First-principles data

We ran r²SCAN+rVV10 on PaRbCs2S4 (P2/m) and found that its energy above the ground-state hull is 0.0 meV/atom, its cohesive energy per atom is 4.38 eV atom⁻¹, its volumetric mass density is 4.44 g/cm3 and its SOC-corrected formation energy is -1.694 eV atom⁻¹.
When Y2TbCs3S6 (C2/m) is calculated with r²SCAN+rVV10 (remark: 4f levels left out), the energy above the ground-state hull is 3 meV/atom and the volumetric mass density is 4.47 g/cm3.